First-principles data

SnSiO$_{4}$ (Cmmm) by r²SCAN+rVV10 => cell volume V 117.5 Å³, number of formula units Z 2